Computed values

Crystal	Symmetry	Case	Functional	Phonon frequency below which 50% of the heat is carried [cm-1]	Phonon frequency below which 90% of the heat is carried [cm-1]
Ag3NbS4	P-43m, No. 215	temp. 300 K	r²SCAN+rVV10	22	45